Simulation summary

With r2SCAN+rVV10, we obtain for a random substitutional alloy of Zn0.114Cd0.886Se [F-43m, cubic] a mean nearest neighbour distances (Cd–Se) of 2.64 Å and a mean nearest neighbour distances (Zn–Se) of 2.47 Å.
Calculations on Rb3Ho2SbTe6 [C2/m, monoclinic] with r2SCAN+rVV10 (remark: 4f levels left out) yield an energy above hull of 2 meV/atom and a density of 5.58 g/cm³.